Formula  Symmetry  System  Theory  Remark  Result
Cs2MgFe(CN)6  Fm-3m, #225  -  DFT (r2SCAN)  -  electron effective mass mn* (density of states) 6.8 mₑ; effective density of states for electrons at room temperature 4.4e+20 cm^-3; splitting between the lowest and second-lowest conduction bands 0.00 eV; hole effective mass 3.3 mₑ; valence band DOS mass 13 mₑ; VB effective density of states at room temperature 1.2e+21 cm^-3
In3B2P4Sb  R3m, #160  -  SCAN+rVV10  -  computed band gap Eg 0.0 eV
Ag2InGaS4  I-4  -  DFT (r2SCAN)  -  magnitude of CQ(Ga) 0.631 MHz; highest pure quadrupole resonance frequency of gallium 0.315 MHz; sulfur electric field gradient (Vzz) -7.65 ×10²¹ V/m²; (Vxx − Vyy)/Vzz at the S site 0.86; magnitude of CQ(S) 12.8 MHz; highest pure quadrupole resonance frequency of sulfur 7.16 MHz
Bi6SeO12  R-3, #148  (10-11) slab, outermost layer O, subsurface Se, from the bulk band edges  hybrid DFT (HSE06)  -  surface electron affinity 3.6 eV
CuIn3As2S2  P-4m2, #115  -  HSE12s  -  lowest optical phonon frequency at Γ (imaginary shown as negative) 49.93 cm⁻¹
SrScSn  P4/nmm  (100) surface, 11.9 Å film  DFT (PBEsol)  -  electronic density of states near the Fermi level (within about 0.2 eV) 1.407 states/eV per atom
rhombohedral PbNb2O6  R3m  -  r2SCAN with spin–orbit coupling  -  VB spin splitting 0.00 meV; conduction-band spin splitting 52 meV
Ag5As  Cmmm, #65  -  DFT (r2SCAN)  -  optical reflectivity R at 450 nm 56 %; optical reflectivity R at 550 nm 65 %; optical reflectivity R at 633 nm 67 %; optical reflectivity R at 650 nm 68 %
GdCrO4  I4122, #98  -  r2SCAN+U  -  energy above the hull (EAH) 0.0 meV/atom; mass density 5.56 g/cm^3
melt-quenched amorphous 32.2Al2O3-63SiO2-4.8La2O3 (mol%)  -  -  DFT (r2SCAN)  a learned potential made the glass  formation energy per atom -3.054 eV per atom
Ta4SiP  P4/mcc  -  DFT (r2SCAN)  -  Im ε_inter at ħω = 3 eV 19; Im ε_inter at ħω = 5 eV 12
PtSbSe  Pmn21, #31  -  HSEsol  -  computed band gap Eg 0.0 eV
Zr3TeCl7  P3m1  -  r2SCAN+rVV10  -  V/N 28 A^3/atom
AgInTeSe  Cc, #9  antisite Ag on the In sublattice  hybrid DFT (HSE06)  -  (−/2−) double acceptor level above the valence band 0.71 eV; (−/2−) double acceptor level below the conduction band 0.21 eV
Ba4TiSb4  P42/nmc, #137  -  r2SCAN+rVV10  -  isochoric specific heat capacity (298 K) 0.202 J/g·K
Sr6GaN5  P63/mcm  -  DFT (r2SCAN)  -  average Bader volume per Sr atom 19.8 Å3; average Bader volume per Ga atom 16.6 Å3; average Bader volume per N atom 22.9 Å3